DFT results

We ran PBEsol+DMFT on Mo5Ge3 (I4/mcm) (-1.5% uniaxial deformation along [001]) and found that its electronic heat capacity coefficient γ is 12.664 mJ/(mol K²). When Ta2Cr3C2N3 (P3m1) (-2.25% biaxial strain in the (0001) plane) is calculated with PBEsol+DMFT, the electronic heat capacity coefficient γ is 6.89 mJ/(mol K²). We ran PBEsol+DMFT on Hf2Fe2In (P4/mbm) (on the lattice of Ti2Fe2In) and found that its electronic heat capacity coefficient γ is 18.655 mJ/(mol K²). When CrZr4 (R-3m) is calculated with PBEsol+DMFT, the electronic heat capacity coefficient γ is 15.255 mJ/(mol K²). We ran PBEsol+DMFT on the (001) surface of CrCuAl (P4/nmm) (8.4 Å film) and found that its electronic heat capacity coefficient γ is 5.901 mJ/(mol K²). We ran PBEsol+DMFT on SnNbZr (I4/mmm) and found that its electronic heat capacity coefficient γ is 4.398 mJ/(mol K²). When Zr6FeAs2 (P-62m) is calculated with PBEsol+DMFT, the electronic heat capacity coefficient γ is 30.969 mJ/(mol K²). We ran PBEsol+DMFT on Ni2Co5Fe3 (Cm) and found that its electronic heat capacity coefficient γ is 137.3 mJ/(mol K²). We ran PBEsol+DMFT on cubic MoBaO3 and found that its electronic heat capacity coefficient γ is 8.460 mJ/(mol K²). When iron monoaluminide (FeAl) (Pnma) is calculated with PBEsol+DMFT, the electronic heat capacity coefficient γ is 28.38 mJ/(mol K²). We ran PBEsol+DMFT on the (001) surface of Ni8Sn2Sb (Immm) (5.5 Å film) and found that its electronic heat capacity coefficient γ is 45.92 mJ/(mol K²). We ran PBEsol+DMFT on the (100) surface plane of CoSc2Si2 (P4/mbm) (film thickness 6.1 Å) and found that its electronic heat capacity coefficient γ is 11.790 mJ/(mol K²). When chromium(III) phosphide (CrP) (C2/c) is calculated with PBEsol+DMFT, the electronic heat capacity coefficient γ is 6.150 mJ/(mol K²). We ran PBEsol+DMFT on WC-type ruthenium monoboride (RuB) and found that its electronic heat capacity coefficient γ is 1.384 mJ/(mol K²). When the (110) surface plane of RuMn4Nb5 (P4/mmm) (film thickness 4.3 Å) is calculated with PBEsol+DMFT, the electronic heat capacity coefficient γ is 57.26 mJ/(mol K²). When MoTa2Se2Te4 (P3m1) is calculated with PBEsol+DMFT, the electronic heat capacity coefficient γ is 20.610 mJ/(mol K²). When a (100) film of Co3PtNi2 (about 11 Å thick (on the ordered crystal's own axes)) is calculated with PBEsol+DMFT, the electronic heat capacity coefficient γ is 133.80 mJ/(mol K²). When In2CoSc3 (P4/mmm) (15 GPa) is calculated with PBEsol+DMFT, the electronic heat capacity coefficient γ is 12.720 mJ/(mol K²). When Ni2ZrAs2 (I4/mmm) (with the lattice vectors of ZrNi2P2) is calculated with PBEsol+DMFT, the electronic heat capacity coefficient γ is 4.860 mJ/(mol K²). We ran PBEsol+DMFT on MoWSiGe3 (Cm) and found that its electronic heat capacity coefficient γ is 2.238 mJ/(mol K²). When Ba3Nb2SnO9 (P-3m1) is calculated with PBEsol+DMFT, the electronic heat capacity coefficient γ is 23.54 mJ/(mol K²). We ran PBEsol+DMFT on GaFe6Ge2 (P-62m) and found that its electronic heat capacity coefficient γ is 202.05 mJ/(mol K²). When Pd3In (Pm-3m) (+1.6% uniaxial strain along [111], other dimensions held) is calculated with PBEsol+DMFT, the electronic heat capacity coefficient γ is 4.712 mJ/(mol K²). When GaRu3 (I4/mmm) is calculated with PBEsol+DMFT, the electronic heat capacity coefficient γ is 14.616 mJ/(mol K²).